DFT results

r²SCAN+rVV10 run on Sn2Re2SeTe7 (P3m1) finished: unit cell volume = 333.3 Å³, number of formula units Z = 1, volume per atom = 27.77 Å³
PET-OMAD-S (machine-learned potential) run on Ti2MoGa (Fm-3m) finished: unit cell volume = 242.8 Å³, number of atoms in the cell = 16, volume per atom = 15.18 Å³
r2SCAN run on CdAu2SnS4 (C2/m) finished: unit cell volume (Z = 2) = 383.0 Å³
PBE run on P2Te3 (Pnma) finished: unit cell volume = 565.5 Å³, number of formula units Z = 4